Computed values

| Compound | Space group | Functional | Result |
|---|---|---|---|
| Bi5Cu2O12 | C2/m | r²SCAN+U | DOS at E_F with SOC 0.21 per eV per atom |
| TaFe4B2 | Cmmm | r²SCAN | DOS at E_F with SOC 0.36 per eV per atom; cohesion energy calculated with SO coupling 5.75 eV per atom |